monoclinic CsNa2TlI4 in P2/m, No. 10
functional: r2SCAN+rVV10
distance to the convex hull: 44 meV/atom
atomisation energy per atom: 2.72 eV per atom
mass density: 4.60 g/cm3
spin-orbit-corrected formation energy per atom: -1.292 eV per atom

monoclinic Cu12Mo3O16(SO4)5 in Pm, No. 6
functional: r2SCAN+U
distance to the convex hull: 10 meV/atom
mass density: 4.40 g/cm3